Computed values

| compound | symmetry | system | method | result |
|---|---|---|---|---|
| rhombohedral HgGa4Sb4Te(11-20) | No. 160 | - | the study of adsorption in HSE06+D4 (starting from r2SCAN's structures) | HSE06+D4 adsorption energy of oxygen 0.80 eV; HSE06+D4 adsorption energy of sulfur -0.40 eV; oxygen adsorption energy minus sulfur adsorption energy using HSE06 with the D4 dispersion correction 1.206 eV |
| Ge3SiTe4 | Pmn21 | (210) surface | the study of adsorption in HSE06+D4 (starting from r2SCAN+rVV10's structures) | HSE06+D4 adsorption energy of oxygen -0.39 eV; HSE06+D4 adsorption energy of sulfur -0.66 eV; oxygen adsorption energy minus sulfur adsorption energy using HSE06 with the D4 dispersion correction 0.267 eV |
| MgZr3C2 | P63/mmc | (0001) surface | the study of adsorption in HSE06+D4 (starting from r2SCAN's structures) | HSE06+D4 adsorption energy of oxygen -3.43 eV |